Simulation summary

crystal  symmetry  case  method  remark  result
orthorhombic strontium indium protactinium chloride SrIn₂PaCl₈  Pmmm, orthorhombic  -  r2SCAN+rVV10  -  theoretical least direct gap 0.89 eV
monoclinic thallium manganese uranium chloride Tl₂MnUCl₈  P2/m, monoclinic  -  r2SCAN+U+rVV10 shifted to the HSE06 gap  -  refractive index at 589 nm (at 34° from a) 1.82; refractive index at 589 nm (along b) 1.89; refractive index at 589 nm (at 34° from c) 1.95
Cu2AlBS4  I-4  Si on B's site  r2SCAN with HSE06 band edges  -  transition level above valence band (+1/-1) 2.40 eV; transition level below conduction band (+1/-1) 0.61 eV
hexagonal titanium rhodium carbide Ti₃RhC₂  P6₃/mmc, hexagonal  -  DFT-r2SCAN  -  volume 12 Å³ per atom
orthorhombic Ti₃GeO₈  C222, orthorhombic  electrons  r2SCAN + spin-orbit coupling  -  Seebeck coefficient at 300 K (doping 1e+18 per cm³) -577 μV/K; Seebeck coefficient at 300 K (doping 1e+19 per cm³) -380 μV/K; Seebeck coefficient at 300 K (doping 1e+20 per cm³) -193 μV/K; Seebeck coefficient at 300 K (doping 1e+21 per cm³) -46 μV/K
tetragonal LaYSbO₂  I4mm, tetragonal  -  DFT-r2SCAN  metallic, and in good metals electrons carry most of the heat  bulk over shear modulus 2.32; longitudinal sound speed 4.39 km/s; transverse sound speed 2.30 km/s; mean sound speed 2.57 km/s; Debye temperature 276 K; minimum lattice thermal conductivity 0.65 W/(m K)
MnRuPdSn  I-4m2  -  DFT-r2SCAN  -  largest spin moment within a sphere 3.99 μB
BaZrN2  P4/nmm  -  phonons at Γ and the response to a field (r2SCAN)  -  static permittivity, as AMSET was given it 30.0; polar phonon's effective energy 44 meV
trigonal Bi₄As₂Se₃  P-3m1, trigonal  -  r2SCAN+rVV10  -  hole mass (in the ab plane) 0.24 m_e; hole mass (along c) 0.81 m_e
tetragonal Mg-Sc-Ta compound Mg₂Sc₂Ta  I4/mmm, tetragonal  -  revTPSS  doubtful: it includes the strain energy of another functional's geometry  formation energy 0.0 eV per atom
rhombohedral tin telluride Sn₂Te₃  R-3m, rhombohedral  -  DFT (LDA)  -  density of states within about 0.2 eV of the Fermi level 0.396 states/eV per atom
tetragonal W-Ru-Al compound WRu₃Al₂  P4/mmm, tetragonal  (100) biaxial strain, ε = -2%  HISS  -  lowest optical phonon at the zone centre (negative if imaginary) 118.9 cm⁻¹
tetragonal yttrium copper silicide YCu₂Si₂ (1 0 3) surface  I4/mmm, tetragonal  -  DFT-PBEsol  -  surface energy 1.5 J/m²
α-Al₂O₃  R-3c, rhombohedral  C atom occupying an Al lattice site next to H in an interstitial position  DFT-HSE06  -  binding energy (positive if they attract) (C_Al(-1) + H_i(+1) → C_Al–H_i(0)) 4.07 eV
hexagonal Mn₄ZnC₂P  P-6m2, hexagonal  -  DFT-r2SCAN  -  states at the Fermi level 0.19 per eV per atom
orthorhombic Na₂UTeO₇  Ama2, orthorhombic  electrons  r2SCAN + spin-orbit coupling  The electrons are so heavy that they may hop rather than move in bands, which the calculation assumes  Seebeck coefficient at 300 K (doping 1e+18 per cm³) -763 μV/K; Seebeck coefficient at 300 K (doping 1e+19 per cm³) -565 μV/K; Seebeck coefficient at 300 K (doping 1e+20 per cm³) -366 μV/K; Seebeck coefficient at 300 K (doping 1e+21 per cm³) -165 μV/K
Y4NiMn3O12  P-1  -  r2SCAN+U  -  shear modulus 81 GPa; Young's modulus 212 GPa
orthorhombic TiSi₄C₅  Imm2, orthorhombic  neutral Ti vacancy, 50 atoms per supercell, pure elements as reference  SevenNet-l3i5+D3(BJ) (machine-learned potential)  -  formation energy 5.4 eV
tetragonal calcium zinc gallium silicide Ca₂Zn₄GaSi₃  P-4m2, tetragonal  -  DFT-r2SCAN  -  reflectance (450 nm) 55 %; reflectance (550 nm) 48 %; reflectance (633 nm) 46 %; reflectance (650 nm) 45 %
delafossite CoPdO2  R-3m  -  r2SCAN, for the best-conducting or the mean polarisation  -  photon energy at which transitions between bands give an ε2 of 1 for the best-conducting or the mean polarisation 0.72 eV
tetragonal calcium bismuth arsenide Ca₄BiAs₂  I-42d, tetragonal  -  r2SCAN+rVV10  -  absorption of a small sphere in water (400 to 700 nm) 5.7 μm²/μm³; absorption of a small sphere in water (700 to 1350 nm) 13 μm²/μm³
orthorhombic N₃Cl  Cmc2₁, orthorhombic  under 4 GPa pressure  HSE06+D3  without LO-TO splitting  highest zone-center phonon 2364 cm⁻¹
AgPtO2  P2/m  -  HSE06, with r2SCAN's spin-orbit correction  -  theoretical band gap in the photodiode 1.67 eV
orthorhombic Ca₅Bi₆O₈Br₁₂  Immm, orthorhombic  -  DFT-r2SCAN  -  mean Bader basin volume (Ca) 13.2 Å³; mean Bader basin volume (Bi) 20.0 Å³; mean Bader basin volume (O) 13.2 Å³; mean Bader basin volume (Br) 37.3 Å³